AlNb2ZrC2 (R-3m, rhombohedral) by r2SCAN => total magnetic moment 0.00 μB/formula unit
Sn3Pb7Au3Pt7Hf4Sc3Th3 (R3m, rhombohedral) by r2SCAN+rVV10 => total magnetic moment 0.00 μB/formula unit
WV2Nb2 (Cmcm, orthorhombic) by r2SCAN => total magnetic moment 0.00 μB/formula unit
Ti4Ca3RaO12 (P4/mmm, tetragonal) by r2SCANh => total magnetic moment 0.00 μB/formula unit
RuRb2ONBr5 (Pnma, orthorhombic) by r2SCAN+rVV10 => total magnetic moment 0.00 μB/formula unit
Bi2Pt (Fm-3m, cubic) by PBEsol => total magnetic moment 0.00 μB/formula unit
Cu3(PO4)2·H2O (C2/c, monoclinic) by r2SCAN+U => total magnetic moment 0.00 μB/formula unit
Co2K2F7 (Ama2, orthorhombic) by r2SCAN+U => total magnetic moment 0.00 μB/formula unit